With r2SCAN, we obtain for Co4CuGa5 [P4/mmm] a unit cell volume of 119.2 Å³ and a number of formula units Z of 1.

With MS-B86bl, we obtain for Sc2N [P-3m1] a unit cell volume of 49.66 Å³ and a number of atoms in the cell of 3.

Calculations on VNi2 [I4/mmm] with HSE06 yield a volume of the unit cell (6 atoms) of 67.11 Å³.

Calculations on C13H10N2O3 [P-1] with r2SCAN+rVV10 yield a cell volume (56 atoms) of 527.5 Å³.

With r2SCAN, we obtain for V2CrB2 [P4/mbm] a unit cell volume of 94.40 Å³, a number of formula units Z of 2 and a volume per atom of 9.440 Å³.

Calculations on K3PmTb2Se6 [C2/m] with r2SCAN+rVV10 yield a unit-cell volume (24 atoms) of 698.9 Å³.

With rigid-ion Morse (force field), we obtain for BaSrZrSnO6 [F-43m] a cell volume V of 566.5 Å³, a number of formula units Z of 4 and a volume per atom of 14.16 Å³.

With HSE06+D3, we obtain for HfCl2 [R3m] a cell volume V (hexagonal axes) of 188.2 Å³ and a number of atoms in the cell of 9.

With PBEsol, we obtain for CuAl3 [P4/mmm] a volume of the unit cell of 58.34 Å³ and a number of atoms in the cell of 4.

With PBE0, we obtain for CrB-type YSi [Cmcm] a volume of the unit cell (8 atoms) of 171.7 Å³.

With PBE+D3, we obtain for A15 V3Sn [Pm-3n] a unit cell volume (Z = 2) of 117.2 Å³.

Calculations on Ba2LaCu2NbO8 [P4/mmm] with PBEsol yield a unit cell volume of 185.6 Å³, a number of atoms in the cell of 14 and a volume per atom of 13.26 Å³.

Calculations on AlCu2InO4 [P-3m1] with PBE yield a unit cell volume (8 atoms) of 97.53 Å³ and a volume per atom of 12.19 Å³.

With PBEsol, we obtain for InFeCl6 [P-1] a unit cell volume (Z = 1) of 179.5 Å³.

With r2SCAN, we obtain for Sc2MgGe2 [P4/mbm] a conventional cell volume of 192.9 Å³, a number of atoms in the cell of 10 and a volume per atom of 19.29 Å³.

Calculations on MnFeB8 [P2/m] with MACE-MPA-0 (machine-learned potential) yield a unit cell volume of 71.10 Å³ and a number of atoms in the cell of 10.